Calculated properties

NiPtZn6 (space group Fmmm) by DFT-r2SCAN → cell volume 430.1 Å³, number of atoms in the cell 32, volume per atom 13.44 Å³
NaLiTe2 (space group P63/mmc) by DFT-PBEsol → unit cell volume 219.3 Å³, number of formula units Z 2, volume per atom 27.41 Å³
monoclinic LaGaAl (space group C2/m, No. 12) by r2SCAN+D4+SOC → cell volume V 277.0 Å³, number of atoms in the cell 12
orthorhombic selenium dioxide (space group Pmc21, No. 26) by HSE06+D3 → unit cell volume 178.1 Å³, number of atoms in the cell 12
cubic Ti3SnC4 (space group P-43m, No. 215) by DFT (LDA) → volume of the conventional unit cell (Z = 1) 106.3 Å³
monoclinic C6H6IP (space group P21/m, No. 11) by HSE06+D3 → unit cell volume 394.4 Å³, number of formula units Z 2
rhombohedral barium hexafluoronickelate(IV) (space group R-3m, No. 166) by r2SCAN-L → cell volume (hexagonal axes) 321.7 Å³, number of formula units Z 3, volume per atom 13.40 Å³
cubic tungsten trioxide by WC → volume of the unit cell (4 atoms) 54.98 Å³
orthorhombic ThNiAl2 (space group Pmma, No. 51) by DFT-PBEsol → cell volume 147.4 Å³, number of atoms in the cell 8
orthorhombic K2NaLiTa4O12 (space group Amm2, No. 38) by SevenNet-l3i5 (machine-learned potential) → cell volume 517.4 Å³, number of formula units Z 2, volume per atom 12.93 Å³
Na3Al3(BO3)4 (space group I-43d) by DFT-r2SCAN → volume of the conventional unit cell (88 atoms) 1237 Å³
monoclinic ordered GaBr0.25Cl0.75 (space group Cm, No. 8) by rVV10 → cell volume V 433.1 Å³, number of atoms in the cell 16
tetragonal LaZrSb (space group I4/mmm, No. 139) by r2SCAN+rVV10 → volume of the unit cell (Z = 4) 335.3 Å³
TaRhIrAl (space group Pmmm) by DFT-HSE06 → conventional cell volume 59.31 Å³, number of formula units Z 1
trigonal HgZnTe2 (space group P3m1, No. 156) by rSCAN → cell volume V 127.6 Å³, number of formula units Z 1
rhombohedral PdAu2Al4 (space group R-3m, No. 166) by N12 → cell volume V (hexagonal axes) 366.9 Å³, number of atoms in the cell 21, volume per atom 17.47 Å³
trigonal La4Nb4W5O27 (space group P-3c1, No. 165) by DFT-r2SCAN → unit cell volume 1083 Å³, number of formula units Z 2
tetragonal aluminum arsenide (space group P42/mnm, No. 136) by r2SCAN+rVV10 → volume of the conventional unit cell 190.2 Å³, number of formula units Z 4
ThRh3 (space group Pm-3m) by DFT-r2SCAN → cell volume 69.04 Å³, number of atoms in the cell 4
InSn (space group P4/mmm) by DFT-PBEsol → unit cell volume (2 atoms) 52.22 Å³
monoclinic MnCr3Co4Ge4 (space group C2/m, No. 12) by DFT-r2SCAN → unit cell volume 303.5 Å³, number of formula units Z 2
monoclinic TiNbCo2NiAl (space group C2/m, No. 12) by DFT-PBEsol → cell volume 305.3 Å³, number of atoms in the cell 24, volume per atom 12.72 Å³
CsNdTe2 (space group R-3m) by DFT-PBEsol (remark: not the ground state) → volume of the conventional unit cell (hexagonal axes) 480.7 Å³, number of atoms in the cell 12, volume per atom 40.06 Å³
rhombohedral TiWC2 (space group R3m, No. 160) by DFT-r2SCAN → unit-cell volume (hexagonal axes, 12 atoms) 123.5 Å³
orthorhombic ordered CuIn0.5Ga0.5SeS (space group Fmm2, No. 42) by r2SCAN+SOC → volume of the unit cell 685.3 Å³, number of atoms in the cell 32
In3Al4P3As4 (space group R3m) by PET-OMAD-S (machine-learned potential) → unit-cell volume (hexagonal axes) 1004 Å³, number of formula units Z 3
AlB2-type scandium diboride (space group P6/mmm, No. 191) by DFT (LDA) → cell volume V 28.69 Å³, number of formula units Z 1
orthorhombic Zr2GaAl5 (space group Pbam, No. 55) by DFT-r2SCAN → cell volume 271.8 Å³, number of formula units Z 2
hexagonal AgCu2Al (space group P-6m2, No. 187) by DFT (LDA) → conventional cell volume 52.62 Å³, number of atoms in the cell 4, volume per atom 13.15 Å³
monoclinic Ti5Te (space group C2/m, No. 12) by DFT-PBEsol → cell volume V 205.9 Å³, number of formula units Z 2
orthorhombic LaMoN3 (space group Ama2, No. 40) by rSCAN → unit cell volume (Z = 4) 323.8 Å³
cubic HfIn (space group Pm-3m, No. 221) by vdW-DF-cx → cell volume V 42.77 Å³, number of formula units Z 1, volume per atom 21.38 Å³